Calculated properties

| Crystal | Space group | System | Theory | Remark | Result | measured |
|---|---|---|---|---|---|---|
| Ag1 Hg1 Mg1 Se4 Tl1 | I-4, #82 | (001) facet | r²SCAN | may be polar | surface energy per unit area 0.51 J m⁻² | - |
| θ-alumina | C2/m, #12 | vacancy-N pair (V_Al–N_O) | r²SCAN | N_O–v_Al can rearrange into a lower defect | metastable transition level ε(0/-1) measured from the VBM 2.07 eV; metastable transition level ε(-1/-2) measured from the VBM 1.40 eV | - |
| Ag1 Se8 Y5 | F-43m, #216 | - | r²SCAN | - | NLO coefficient d_powder 7.63 pm/V; largest second-harmonic generation d coefficient for all-parallel polarisations 10.4 pm/V; index of refraction 2.458; Miller δ 0.060 pm/V | - |
| K2HgZnBr6 | R3 | - | r²SCAN+rVV10 | - | Vzz at the Zn nucleus 12.7 ×10²¹ V/m²; Zn quadrupolar asymmetry parameter ηQ 0.00; absolute value of the nuclear quadrupole coupling constant of zinc 37.4 MHz; maximum zinc nuclear quadrupole resonance (NQR) frequency 11.2 MHz | - |
| zirconium silicate | I41/amd, #141 | (110) in-plane biaxial strain of +2% | PBEsol | - | frequency of the lowest Γ-point optical mode (negative values denote imaginary frequencies) 138.7 cm⁻¹; orientation-averaged phonon thermal conductivity at 300 K 16.90 W/(m·K); κL perpendicular to c at 300 K 16.46 W/(m·K); c-axis phonon thermal conductivity κph at T = 300 K 17.76 W/(m·K); directionally averaged lattice thermal conductivity at 300 K without isotope scattering 17.16 W/(m·K) | unstrained ZrSiO4 (zircon, I41/amd): thermal conductivity 0.05 W/(cm K), or 5 W/(m K) (ceramic), thermal conductivity 0.0401 W/(cm K) (single crystal, in the basal plane, 318.7 K, natural crystal with some impurity), thermal conductivity 4.05 W/(m K) (single crystal, along c, 311 K, natural mineral, high vacuum apparatus) |
| Ru2 Sb1 Y5 | I4/mcm, #140 | - | r²SCAN | - | occupation n_5p per Sb atom 3.9; DOS-weighted average of E − EF over occupied Sb 5p states -3.09 eV | - |
| Li1 Ni1 Y1 | Pmma, #51 | at the lattice parameters of YNiCu | HSE06 | - | DOS near EF (about ±0.2 eV) 0.466 states/eV per atom | - |
| Y2Ti4O11 | C2/c | - | r²SCAN | - | V/N 11.7 A^3/atom | - |
| Hf1 Rh1 | Immm, #71 | - | r²SCAN | - | Hf 5d partial density of states at the Fermi level per eV per Hf atom 0.48; Rh 4d partial density of states at the Fermi level per eV per Rh atom 0.19 | - |
| Pb4 S3 Te1 | R3m, #160 | - | PET-OMAD-S (machine-learned potential) | - | enthalpy of formation -0.30 eV/atom | - |
| Rb1 Se1 Te1 | C2, #5 | - | r²SCAN+rVV10 | - | splitting of the top two valence bands 0.15 eV | - |
| Ir2 P1 Sn1 | P21/c, #14 | - | r²SCAN | - | occupation n_5d per Ir atom 8.0; DOS-weighted average of E − EF over occupied Ir 5d states -3.64 eV; occupation n_5s per Sn atom 1.4; DOS-weighted average of E − EF over occupied Sn 5s states -8.28 eV; occupation n_5p per Sn atom 2.6; DOS-weighted average of E − EF over occupied Sn 5p states -4.17 eV | - |
| Bi2 Pb3 Te6 | R-3m, #166 | - | r²SCAN+rVV10+SOC | - | V/N 34.4 A^3/atom | - |
| Bi4 Ca1 O9 | P2/c, #13 | electrons | HSE06 + SOC | - | S (900 K, doping 1e+18 cm⁻³) -694 μV K⁻¹; S (900 K, doping 1e+19 cm⁻³) -496 μV K⁻¹; S (900 K, doping 1e+20 cm⁻³) -302 μV K⁻¹; S (900 K, doping 1e+21 cm⁻³) -130 μV K⁻¹ | - |
| Hg1 S2 Zn1 | R3m, #160 | - | Boltzmann equation in r²SCAN | - | relative coherence contribution to the lattice thermal conductivity at 300 K (BTE, r2SCAN) 6.08 %; max/min LTC anisotropy at 300 K (DFT-r2SCAN + BTE) 1.70; lattice thermal conductivity along the least conductive direction at 300 K (BTE, r2SCAN) 1.15 W/(m·K); average phonon linewidth-to-frequency ratio at 300 K from the Boltzmann transport equation with r2SCAN 4.75 %; average lattice thermal conductivity at 300 K from the Boltzmann transport equation with r2SCAN 1.69 W/(m·K) | - |
| Mg2Ni3Ir | P63/mmc | - | r²SCAN | - | saturation magnetic polarisation Js 0.20 T; electron spin polarisation at εF -31 % | - |